Simulation summary

Task: estimate the r²SCAN+U result for Ni(VO)2(PO4)2·4H2O (space group I4/m, No. 87) (remark: the magnetic order is undecided).
Answer: magnetic moment per formula unit 4.00 μB

Task: estimate the r²SCAN result for Ta2CoRu (space group Fm-3m).
Answer: total magnetic moment per formula unit 2.23 μB